trigonal InNO2 [P3121] | MGGAC | electron effective mass: 0.66 mₑ
monoclinic AuScAs2O7 [C2] | DFT-r2SCAN | electron effective mass: 0.54 mₑ
Li4Sc3SbS8 [R-3m] | DFT-r2SCAN | electron effective mass: 0.84 mₑ
orthorhombic LaY3Se6 [Fdd2] | DFT-PBEsol | electron effective mass: 0.42 mₑ
orthorhombic LiCaSb [Pnma] | DFT-r2SCAN | electron effective mass: 0.51 mₑ
orthorhombic TlFe2Se2 [Cmcm] | DFT-r2SCAN | electron effective mass: 2.40 mₑ
MnSbSe2Cl [C2/m] | r2SCAN+rVV10 | electron effective mass: 0.39 mₑ
monoclinic C8H10O3 [P21] | r2SCAN+rVV10 | electron effective mass: 4.90 mₑ
NiIn2SnO6 [R3] | r2SCAN+U | electron effective mass: 0.24 mₑ
triclinic C10H21ClCuN3Si [P-1] | r2SCAN+rVV10 | electron effective mass: 2.30 mₑ
rhombohedral MnMoF6 [R-3] | r2SCAN+U | electron effective mass: 30.00 mₑ
BaCaW2O8 [I-4m2] | DFT-r2SCAN | electron effective mass: 1.10 mₑ
trigonal TiP2O6F2 [P-3m1] | r2SCAN+rVV10 | electron effective mass: 1.70 mₑ
triclinic C14H18Br2At2N2 [P-1], +1.5% uniaxial strain along [100] | DFT-HSE06 (remark: doubtful) | electron effective mass: 2.64 mₑ
monoclinic C2H6Br2S [P21/c] | r2SCAN+rVV10 | electron effective mass: 5.10 mₑ
monoclinic C20H22O4 [C2] | r2SCAN+rVV10 | electron effective mass: 9.10 mₑ